Simulation summary

Crystal & Space group & System & Functional & Result \\
\hline
CsNaS & P4/nmm & at 300 K & r2SCAN+rVV10 & lattice thermal conductivity 1.7 W/m-K; κ$_{lat}$ without phonon-isotope scattering 1.7 W/m-K; lattice thermal conductivity including grain-boundary scattering (100 nm grains) 1.3 W/m-K; lattice thermal diffusivity α$_L$ 1.3 mm²/s; volumetric heat capacity at constant volume 1.35 MJ/(m³ K); heat-capacity-weighted anharmonic phonon linewidth as a percentage of frequency 3.1 \\
Cu2CdSiSeS3 & Cm & - & r²SCAN & shear modulus G 29.7 GPa; Young's modulus of elasticity 79.0 GPa; Poisson's coefficient ν 0.33; density 4.63 g/cm^3; bulk modulus 77.3 GPa; A^U 0.82 \\
SrCoZnGa2 & P4/mmm & - & LDA & formation energy from the elements -0.34 eV per atom \\
monoclinic Cs$_4$LiNi$_5$S$_8$ & Pm & near pair & r²SCAN & shortest Li···Li pair distance d$_{min}$ 2.951 Å \\
triclinic C$_{20}$H$_{16}$Br$_2$CuN$_8$S$_2$ & P$\bar{1}$ & - & r2SCAN+rVV10 & formation energy from the elements 0.04 eV per atom \\
cubic Sc$_2$PtAl & Fm$\bar{3}$m & (311) surface plane & r²SCAN & γ$_{surf}$ 1.31 J m-2 \\
monoclinic InGaZnO$_4$ & P2/m & (Zn$_\text{Ga}$ + Al$_\text{Ga}$) complex, long-range-ordered alloy & r²SCAN & E$_{rel}$ (lowest found at r = 4.51 Å, q = -1, zero at the nearest pair) 0.01 eV; E$_{rel}$ (lowest found at r = 4.61 Å, q = -1, zero at the nearest pair) 0.02 eV \\
orthorhombic Bi$_2$Po$_2$Te & Pnma & (201) surface plane & r2SCAN+rVV10 & γ$_{surf}$ 0.29 J m-2 \\
CuAl2-type Cr$_2$B & - & - & MN15-L & average DOS within approximately ±0.2 eV of the Fermi level 0.716 states/eV per atom \\
orthorhombic TaV$_2$C$_2$ & Immm & - & rVV10 & cell volume per atom 11.6 Å^3/atom \\
triclinic Nb$_2$Te$_9$ & P$\bar{1}$ & - & r2SCAN+rVV10 & average QTAIM atomic volume of Nb 14.9 Å³; average QTAIM atomic volume of Te 36.6 Å³ \\
orthorhombic Mg$_{11}$Pt$_4$In$_9$ & Cmmm & - & r²SCAN & Fermi-level density of states g(E$_F$) in the presence of SOC 0.32 per eV per atom \\